Calculated properties

Formula  Symmetry  Method  Result
hexagonal sodium diselenide  P63/mmc  PET-OMAD-S (machine-learned potential)  unit cell volume (8 atoms) 197.6 Å³
cubic ordered Cd0.75Zn0.25Se  P-43m  CHGNet 0.3.0 (machine-learned potential)  conventional cell volume (8 atoms) 225.5 Å³
ZnO  Pm-3n  r2SCAN meta-GGA  conventional cell volume 173.8 Å³; number of formula units Z 6
rutile MgF2  P42/mnm  r2SCAN meta-GGA  cell volume 65.40 Å³; number of formula units Z 2
tetragonal Ti3Ni2In  P4/mmm  PET-OMat-S (machine-learned potential)  unit cell volume (6 atoms) 93.16 Å³
cubic Cu2Se  Fm-3m  GGA-PBEsol  unit cell volume (Z = 4) 186.4 Å³
orthorhombic Zr2AgIn  Cmmm  r2SCAN meta-GGA  unit cell volume (Z = 2) 167.0 Å³
rhombohedral HgPb4S5  R-3m  r2SCAN meta-GGA  unit cell volume (hexagonal axes, 30 atoms) 763.4 Å³
monoclinic calcium peroxide  C2/c  MACE-MPA-0 (machine-learned potential)  unit cell volume (12 atoms) 155.1 Å³; volume per atom 12.92 Å³
monoclinic Sc2SnSe2S2  Cm  r2SCAN meta-GGA  unit cell volume (Z = 2) 349.3 Å³
orthorhombic BCN  Imm2  r²SCAN+rVV10  unit-cell volume 224.4 Å³; number of formula units Z 8
trigonal FeCo3Al2  P-3m1  r²SCAN+rVV10  volume of the unit cell (Z = 1) 67.32 Å³
Ca3Ag3AsP2  P-62m  PET-MAD-S 1.6 (machine-learned potential)  unit-cell volume (Z = 1) 183.5 Å³
Li5VO5  C2/m  HSE06 hybrid DFT  unit cell volume 190.3 Å³; number of atoms in the cell 22
tetragonal potassium permanganate  I-42m  GGA-PBE  unit cell volume 230.9 Å³; number of atoms in the cell 12
L21 VFe2Ga  -  GGA-PBEsol  volume of the conventional unit cell (16 atoms) 179.8 Å³